DFT results

Ta7Ir6B8 (P6/m)
functional: r2SCAN meta-GGA
conventional cell volume (21 atoms): 249.7 Å³

CaAlIO6 (P312)
functional: r2SCAN meta-GGA
conventional cell volume: 109.6 Å³
number of atoms in the cell: 9

geikielite (MgTiO3) (R-3)
functional: rigid-ion Morse (force field)
conventional cell volume (hexagonal axes): 317.1 Å³
number of atoms in the cell: 30

K2NaIrF6 (Fm-3m)
functional: r2SCAN meta-GGA
conventional cell volume: 588.4 Å³
number of formula units Z: 4

LiBF4 (Pmn21)
functional: PBE0
conventional cell volume (Z = 2): 122.4 Å³

YScAu2Ge2 (P3m1)
functional: r2SCAN meta-GGA
conventional cell volume: 118.6 Å³
number of formula units Z: 1

TlAs (P-3m1)
functional: r2SCAN meta-GGA
conventional cell volume (Z = 2): 108.9 Å³

TiPtZn2 (F-43m)
functional: r2SCAN+rVV10
conventional cell volume (16 atoms): 230.1 Å³